Calculations on La2Cu4InGe3 [P-4m2] with r2SCAN yield a real part of the relative permittivity at 633 nm of 2.7 and an imaginary relative permittivity (2nk) at 633 nm of 19. With r2SCAN, we obtain for YZn5 [P6/mmm] a real part of the relative permittivity at 633 nm of -9.8 and an imaginary relative permittivity (2nk) at 633 nm of 16. Calculations on MgPdPt [P63/mmc] with r2SCAN yield a real part of the relative permittivity at 633 nm of -2.9 and an imaginary relative permittivity (2nk) at 633 nm of 19. Calculations on SrMgPt2Al2 [P-3m1] with r2SCAN yield a real part of the relative permittivity at 633 nm of -4.2 and an imaginary relative permittivity (2nk) at 633 nm of 15. With r2SCAN, we obtain for Ta8W2Mo [C2/m] a real part of the relative permittivity at 633 nm of -0.04 and an imaginary relative permittivity (2nk) at 633 nm of 18. Calculations on SrRu2Zn2C [P4/mmm] with r2SCAN yield a real part of the relative permittivity at 633 nm of 8.5 and an imaginary relative permittivity (2nk) at 633 nm of 15. Calculations on Co2AuGe4 [R-3m] with r2SCAN yield a real part of the relative permittivity at 633 nm of 1.7 and an imaginary relative permittivity (2nk) at 633 nm of 17. Calculations on YNi3CuAl [P2/m] with r2SCAN yield a real part of the relative permittivity at 633 nm of -7.9 and an imaginary relative permittivity (2nk) at 633 nm of 17. Calculations on CaAg2Au [Cmcm] with r2SCAN yield a real part of the relative permittivity at 633 nm of -11 and an imaginary relative permittivity (2nk) at 633 nm of 15. With r2SCAN, we obtain for CaPdSi [Imm2] a real part of the relative permittivity at 633 nm of 5.0 and an imaginary relative permittivity (2nk) at 633 nm of 18. With r2SCAN, we obtain for ScZrPt2 [Amm2] a real part of the relative permittivity at 633 nm of 1.4 and an imaginary relative permittivity (2nk) at 633 nm of 15. Calculations on MgAgAu2Zn [P21/m] with r2SCAN yield a real part of the relative permittivity at 633 nm of -17 and an imaginary relative permittivity (2nk) at 633 nm of 13. With r2SCAN, we obtain for IrGeAs [P21/c] a real part of the relative permittivity at 633 nm of 20 and an imaginary relative permittivity (2nk) at 633 nm of 10. With r2SCAN, we obtain for CuPtPSe2 [Cmc21] a real part of the relative permittivity at 633 nm of 14 and an imaginary relative permittivity (2nk) at 633 nm of 18. With r2SCAN, we obtain for La2MgPd4Ga3 [P-4m2] a real part of the relative permittivity at 633 nm of -6.9 and an imaginary relative permittivity (2nk) at 633 nm of 8.8. Calculations on Ba4CaSb3O12 [Im-3m] with r2SCAN yield a real part of the relative permittivity at 633 nm of 3.3 and an imaginary relative permittivity (2nk) at 633 nm of 0.13.